Simulation summary

With r²SCAN+SOC, we obtain for electrons in chalcopyrite BeSiN2 [I-42d] a S at carrier concentration 1e+18 cm⁻³ and T = 300 K of -390 uV/K, a S at carrier concentration 1e+19 cm⁻³ and T = 300 K of -210 uV/K, a S at carrier concentration 1e+20 cm⁻³ and T = 300 K of -97 uV/K and a S at carrier concentration 1e+21 cm⁻³ and T = 300 K of -25 uV/K.
Calculations on Ba3Al2Si2 [Immm] with DFT (r2SCAN) yield a Ba 5d partial density of states at the Fermi level per eV per Ba atom of 0.56, an Al 3p partial density of states at the Fermi level per eV per Al atom of 0.26 and a Si 3p partial density of states at the Fermi level per eV per Si atom of 0.15.
With DFT (r2SCAN), we obtain for Ca2NiSn8 [P4/mmm, No. 123] a N(EF) including spin-orbit coupling of 0.37 per eV per atom.
With r²SCAN+rVV10, we obtain for CrSbS3 [Pnma] a calculated density of 4.41 g/cc, a formation energy with respect to competing phases of -22 meV per atom and an atomisation energy per atom of 3.87 eV atom⁻¹.